Calculated properties

When intermetallic Ca3LaIr2 in C2/m, no. 12 is calculated with r²SCAN, the unscreened plasma energy of free electrons is 2.37 eV, the least unscreened plasma energy over polarisations is 2.21 eV, the lowest plasmon is 10.12 eV, the plasmonic quality −ε1/ε2 at 633 nm is 0.03, the sunlight absorbed by an opaque piece is 46 % and the daylight through a 10 nm film is 30 %. When hole carriers in strontium lanthanum hafnium oxide (SrLa2HfO6) in R3, no. 146 is calculated with HSE06 + SOC, the highest power factor over relaxation time (300 K) is 21 ×10¹⁰ W/(m K² s), the highest power factor over relaxation time (600 K) is 27 ×10¹⁰ W/(m K² s) and the highest power factor over relaxation time (900 K) is 27 ×10¹⁰ W/(m K² s). When marcasite CoS2 is calculated with r2SCAN + SOC, the spin magnetisation is 0.27 T. As measured, CoS2 (pyrite, Pa-3) has a saturation moment per atom of 0.28 μB. When intermetallic La3YBi5 in P63/mcm, no. 193 is calculated with r2SCAN+rVV10, the interband ε2 (3 eV) is 16 and the interband ε2 (5 eV) is 8.6. We ran r²SCAN on wolframite-type InVO4 in P2/c, no. 13 (-1.5% biaxial strain in the (100) plane) and found that its theoretical smallest direct gap is 2.067 eV. When nickel tin fluoride (NiSnF6) in R-3, no. 148 is calculated with r2SCAN+U, the compliances at 0 K (S11 + S12) is 32.6 1/TPa, the compliances at 0 K (S13) is -9.49 1/TPa and the compliances at 0 K (S33) is 16.4 1/TPa. We ran MS-B86bl on YZnGa in P63mc (at 12 GPa) and found that its density of states within about 0.2 eV of the Fermi level is 0.166 states/eV per atom. We ran r²SCAN on CaAs2O6 in P63/mcm, no. 193 and found that its hole mass (in the ab plane) is 13 m_e and its hole mass (along c) is 1.5 m_e. When cesium plutonium oxide (Cs2PuO3) in Cmc21, no. 36 is calculated with r2SCAN shifted to the HSE06 gap, the refractive index at 589 nm (along a) is 1.81, the refractive index at 589 nm (along b) is 1.90 and the refractive index at 589 nm (along c) is 1.93. We ran r2SCAN+rVV10 on PuSn4Te5 in I4/mmm and found that its theoretical band gap is 0.00 eV. When Al on Ga's site next to interstitial F in InGaZnO4 in P2/m (an ordered alloy) is calculated with PBE0 (remark: Al_Ga–F_i can rearrange into a lower defect), the transition level above valence band (0/-1) is 1.36 eV. When intermetallic Gd2Ir2Be in Immm, no. 71 is calculated with r²SCAN, the plasma frequency is 4.18 eV, the rms Fermi velocity is 5.40 ×10⁵ m/s, the resistivity times mean free path is 16.3 ×10⁻¹⁶ Ω m², the lowest plasma frequency is 3.19 eV, the highest plasma frequency is 5.57 eV and the resistivity times mean free path along best axis is 9.70 ×10⁻¹⁶ Ω m². We ran PBEsol + SOC on platinum telluride (Pt2Te) in P63/mmc, no. 194 and found that its plasma energy (a) is 5.2 eV and its plasma energy (c) is 5.7 eV. We ran r²SCAN on a (110) film of PdCu4Zn5 (about 8 Å thick) (remark: doubtful) and found that its density of states within about 0.2 eV of the Fermi level is 0.396 states/eV per atom. When yttrium aluminum silicide (YAlSi) in I41md, no. 109 is calculated with HSE06 (remark: doubtful: it includes the strain energy of another functional's geometry), the formation energy is -0.69 eV per atom. We ran r²SCAN on Zr4NbNi4P4 in I4/m and found that its field gradient Vzz (Zr) is -4.12 ×10²¹ V/m², its field gradient's asymmetry (Zr) is 0.28, its quadrupole coupling size (Zr) is 17.5 MHz, its highest NQR line (Zr) is 5.17 MHz, its field gradient Vzz (Nb) is -5.14 ×10²¹ V/m² and its field gradient's asymmetry (Nb) is 0.00. We ran r2SCAN + SOC on bismuth gallium telluride (BiGaTe) in Cm, no. 8 and found that its r2SCAN gap with the coupling is 0.63 eV. We ran r2SCAN with HSE06 band edges on V_Be in zinc beryllium selenide (Zn3BeSe4) in P-43m, no. 215 and found that its unpaired electrons (charge -1) is 1 and its unpaired electrons (charge -2) is 0.00. When intermetallic La2CuAg3Al4 in P-4m2, no. 115 is calculated with r²SCAN, the shear modulus is 32.5 GPa, the Young's modulus is 86.5 GPa, the Poisson ratio is 0.33, the density is 6.18 g/cm³, the hydrostatic bulk modulus is 84.0 GPa and the universal anisotropy index is 0.45. When sodium thallium uranium sulfide (NaTlUS3) in P21/m, no. 11 is calculated with r2SCAN+rVV10, the sizes of spin moments (with spin-orbit coupling, U) is 1.74 μB and the net spin moment (with spin-orbit coupling) is 1.88 μB per formula unit. We ran r²SCAN on intermetallic Y6Zn2Bi in Immm, no. 71 and found that its states at the Fermi level is 0.62 per eV per atom. We ran r²SCAN on TaP2 in C2/m and found that its bulk modulus is 172 GPa. We ran r2SCAN+rVV10 shifted to the HSE06 gap on cesium copper chromium sulfide (Cs2CuCrS4) in C2/c, no. 15 and found that its refractive index at long wavelengths is 2.31, its electronic permittivity is 5.34, its refractive index at 589 nm is 2.65, its birefringence at long wavelengths is 0.202, its birefringence at 589 nm is 0.239 and its onset of direct absorption at 1 per μm is 1.49 eV. We ran r2SCAN+rVV10 on Bi2Sb2Te3 in R-3m and found that its field gradient Vzz (Bi) is 4.75 ×10²¹ V/m², its field gradient's asymmetry (Bi) is 0.00, its quadrupole coupling size (Bi) is 48.5 MHz and its highest NQR line (Bi) is 8.08 MHz. When Cu2(OH)3Cl in C2/m is calculated with r2SCAN+U, the mean Bader basin volume (Cu) is 9.9 Å³, the mean Bader basin volume (O) is 13.5 Å³, the mean Bader basin volume (H) is 2.1 Å³ and the mean Bader basin volume (Cl) is 27.7 Å³. We ran HSE06 on CuSb6O8(SO4)2 in P-1, no. 2 and found that its theoretical layer band gap is 2.91 eV. When ζ-Ti4N3 is calculated with r²SCAN, the rms displacement at 298 K (Ti, c) is 0.057 Å, the rms displacement at 298 K (Ti, perpendicular to c) is 0.057 Å, the rms displacement at 298 K (N, c) is 0.060 Å and the rms displacement at 298 K (N, perpendicular to c) is 0.059 Å. We ran r²SCAN on intermetallic HfTi5Al3 in P63/mcm, no. 193 and found that its plasma frequency is 2.34 eV, its rms Fermi velocity is 1.86 ×10⁵ m/s, its resistivity times mean free path is 19.1 ×10⁻¹⁶ Ω m², its lowest plasma frequency is 1.97 eV, its highest plasma frequency is 2.94 eV and its resistivity times mean free path along best axis is 11.6 ×10⁻¹⁶ Ω m². When lanthanum gold oxide (La4Au2O) in Cmce, no. 64 is calculated with r²SCAN, the permittivity at 633 nm (ε1) is -5.6 and the permittivity at 633 nm (ε2) is 15. We ran r2SCAN with HSE06 band edges on V_Zn in spinel ZnGa2O4 and found that its zero phonon line (electron capture at charge -1) is 2.45 eV, its relaxation energy (electron capture at charge -1) is 1.06 eV, its mean phonon energy (electron capture at charge -1) is 61 meV, its lower bound on the Huang Rhys factor (electron capture at charge -1) is 17.4, its classical barrier to nonradiative capture (electron capture at charge -1) is 0.46 eV and its emission peak if radiative (electron capture at charge -1) is 1.39 eV. We ran r²SCAN on Sr3Cu2Al9 in Immm and found that its resistivity times mean free path along worst axis is 23.4 ×10⁻¹⁶ Ω m². We ran r2SCAN+rVV10 on barium bismuth antimonide (BaBi2Sb) in C2/m, no. 12 and found that its interband ε2 (3 eV) is 11 and its interband ε2 (5 eV) is 6.0.